With rSCAN, we obtain for L12 LuAl₃ a conventional cell volume of 72.27 Å³ and a number of atoms in the cell of 4.
Calculations on α-Co with r2SCAN yield a volume of the unit cell (2 atoms) of 21.15 Å³.
With PET-MAD-S 1.6 (machine-learned potential), we obtain for WTiCSi in R3m a unit cell volume (hexagonal axes) of 154.6 Å³ and a number of atoms in the cell of 12.
Calculations on Ni₃Cu₃Sn₂ in R3̄m, No. 166 with r2SCAN yield a unit cell volume (hexagonal axes, 24 atoms) of 318.2 Å³.
With r2SCAN+U+rVV10, we obtain for RbTi₂Br₆ in C2/m, No. 12 a volume of the unit cell (18 atoms) of 605.5 Å³.
With LDA, we obtain for Li₂Al₂SSe₃ in C2, No. 5 a unit cell volume (16 atoms) of 341.8 Å³ and a volume per atom of 21.36 Å³.
Calculations on Ag2GaBS4 in I-4 with PBEsol yield a volume of the conventional unit cell (16 atoms) of 292.1 Å³ and a volume per atom of 18.25 Å³.
Calculations on Ni₂CuAl in Fm3̄m, No. 225 with MS-B86bl yield a unit-cell volume of 181.0 Å³ and a number of formula units Z of 4.
With PBE, we obtain for Sc₂C in P3̄m1, No. 164 a unit cell volume of 54.22 Å³ and a number of formula units Z of 1.
Calculations on SrCaTi₄O₁₀ in P1, No. 1 with MACE-MPA-0 (machine-learned potential) yield a unit cell volume of 215.9 Å³ and a number of formula units Z of 1.
Calculations on tetragonal GeO₂ with r2SCAN yield a unit cell volume of 55.86 Å³ and a number of atoms in the cell of 6.
With PBEsol, we obtain for CrNbN2 in R-3m a volume of the conventional unit cell (hexagonal axes) of 113.2 Å³ and a number of formula units Z of 3.
Calculations on Sc₂In₂Al₃GaO₁₂ in R3, No. 146 with PBE yield a volume of the unit cell (hexagonal axes) of 632.2 Å³ and a number of formula units Z of 3.
With PBEsol, we obtain for CsVAs₂S₇ in C2, No. 5 a volume of the conventional unit cell of 582.5 Å³ and a number of formula units Z of 2.
With GFN1-xTB (tight binding), we obtain for Ru in R3̄m, No. 166 a volume of the conventional unit cell (hexagonal axes) of 126.8 Å³, a number of atoms in the cell of 9 and a volume per atom of 14.09 Å³.
Calculations on Cs2NaLuF6 in Fm-3m with r2SCAN yield a cell volume V of 722.4 Å³ and a number of formula units Z of 4.
Calculations on ErAu₄ in I4/m, No. 87 with r2SCAN yield a volume of the conventional unit cell (10 atoms) of 189.7 Å³.
With PBEsol, we obtain for ferroelectric LiTaO₃ a unit cell volume (hexagonal axes, Z = 6) of 315.8 Å³.
With PBE, we obtain for PNF₂ in Cmc2₁, No. 36 a unit-cell volume (16 atoms) of 293.0 Å³ and a volume per atom of 18.31 Å³.
Calculations on CsZnUS₃ in Cmcm, No. 63 with r2SCAN+rVV10 yield a volume of the unit cell (Z = 4) of 673.4 Å³.
Calculations on B19 WIr with PET-OMat-S (machine-learned potential) yield a cell volume V (4 atoms) of 60.76 Å³.
With optB86b-vdW, we obtain for AlB2-type TaB₂ in P6/mmm, No. 191 a conventional cell volume (3 atoms) of 27.57 Å³ and a volume per atom of 9.190 Å³.
Calculations on NaO₄I in I4₁/a, No. 88 with PW91 yield a cell volume V of 362.3 Å³ and a number of atoms in the cell of 24.
Calculations on Al₃P₂As in Cm, No. 8 with GFN1-xTB (tight binding) yield a cell volume of 514.5 Å³, a number of formula units Z of 4 and a volume per atom of 21.44 Å³.
With r2SCAN+U, we obtain for VBO4 in I-4 a unit cell volume (12 atoms) of 167.3 Å³ and a volume per atom of 13.94 Å³.
Calculations on Ba₂TiSnO₆ in Fm3̄m, No. 225 with r2SCAN yield a conventional cell volume (40 atoms) of 536.0 Å³.
Calculations on AgAuSn₈ in P2/c, No. 13 with r2SCAN yield a unit cell volume of 513.2 Å³ and a number of formula units Z of 2.
With r2SCAN+D3(BJ)-ATM, we obtain for BaCuO₂ in Cmmm, No. 65 a cell volume (Z = 2) of 119.5 Å³.
Calculations on Eu₉MgB₂₀O₄₁S₂ in P6₃/m, No. 176 with revPBE+D3 yield a cell volume of 1496 Å³ and a number of formula units Z of 2.
Calculations on Sr₃In₂As₄ in C2/m, No. 12 with PBEsol yield a conventional cell volume (18 atoms) of 528.8 Å³.
Calculations on Ca2AlSi3 in Imm2 with PET-OMat-S (machine-learned potential) yield a unit cell volume of 257.3 Å³ and a number of formula units Z of 2.
Calculations on Ca2Au2AsBi in P3m1 with r2SCAN yield a cell volume of 146.1 Å³ and a number of formula units Z of 1.